DFT results

crystal	symmetry	functional	remark	result
CaTi2SnO6	Pmm2	r²SCAN	-	volume 13.2 Å³/atom
Rb₂NaLuI₆	No. 225	r2SCAN+rVV10	-	mean Bader basin volume (Rb) 35.2 Å³; mean Bader basin volume (Na) 9.2 Å³; mean Bader basin volume (Lu) 14.9 Å³; mean Bader basin volume (I) 55.2 Å³
BaMg2S3	P-3m1	PET-MAD-S 1.6 (machine-learned potential)	without LO-TO splitting	highest zone-center phonon 344 cm-1
SrZn₄Te₅	No. 198	r2SCAN+rVV10	-	volume 29.2 Å³/atom